Computed values

Compound	Space group	Case	Functional	Calculated electronic band gap [eV]
Ti3VO7	P1	random alloy	HSE	1.04